{"formula": "ordered FrI0.2Br0.8", "sg": "Immm", "xc": "r2SCAN+rVV10", "electrons per atom (filled shells, I 5p)": 5.7, "band centre from the valence band top (filled shells, I 5p) [eV]": -0.37, "electrons per atom (filled shells, Br 4p)": 5.8, "band centre from the valence band top (filled shells, Br 4p) [eV]": -0.75}
{"formula": "ScRuPtSn(100)", "sg": "I-4m2", "case": "d_slab = 6.4 Å", "xc": "vdW-DF3-opt1", "density of states within about 0.2 eV of the Fermi level [states/eV per atom]": 0.726}
{"formula": "Rh2ZrSi(122)", "sg": "Pnma", "xc": "r²SCAN", "surface energy [J/m²]": 2.13}
{"formula": "CsCoF6", "sg": "C2/m", "xc": "r2SCAN+U", "formation energy [eV per atom]": -1.98}
{"formula": "HfZrGa", "sg": "Fmmm", "case": "absolute temperature 600 K", "xc": "r²SCAN", "remark": "metallic, and in good metals electrons carry most of the heat; the lattice part leaves out scattering by electrons, so may be too high", "lattice thermal conductivity (a) [W/(m K)]": 4.2, "lattice thermal conductivity (b) [W/(m K)]": 3.5, "lattice thermal conductivity (c) [W/(m K)]": 3.7}
{"formula": "BaB2C2", "sg": "P4/mbm", "xc": "r²SCAN", "plasma frequency [eV]": 0.56, "rms Fermi velocity [×10⁵ m/s]": 2.03, "resistivity times mean free path [×10⁻¹⁶ Ω m²]": 334, "lowest plasma frequency [eV]": 0.52, "highest plasma frequency [eV]": 0.58, "resistivity times mean free path along best axis [×10⁻¹⁶ Ω m²]": 319}
{"formula": "Sc2MgInN", "sg": "P4/mmm", "xc": "r²SCAN", "interband ε2 (3 eV)": 14, "interband ε2 (5 eV)": 7.2}
{"formula": "SnTe2S6", "sg": "C2/m", "case": "hole transport", "xc": "r2SCAN with spin–orbit coupling", "remark": "The undoped crystal's own electrons and holes change the coefficient by 10 μV/K or more up to 10¹⁸ per cm³ at 600 K and up to 10¹⁹ at 900 K, and the second set's often at heavier doping and lower temperature too. Those values hang on the gap, and on giving electrons and holes the same relaxation time. r2SCAN usually makes a gap too narrow. HSE06 gives these bands a gap of 1.13 eV", "highest power factor over relaxation time (300 K) [×10¹⁰ W/(m K² s)]": 27, "highest power factor over relaxation time (600 K) [×10¹⁰ W/(m K² s)]": 50, "highest power factor over relaxation time (900 K) [×10¹⁰ W/(m K² s)]": 67}